DFT results

At the LDA level, Heusler TaNi$_2$Ga shows a unit cell volume of 200.7 Å³ and a number of atoms in the cell of 16.
At the PBEsol level, Mg$_2$CdZn$_3$O$_6$ in #8 shows a cell volume of 298.3 Å³, a number of formula units Z of 2 and a volume per atom of 12.43 Å³.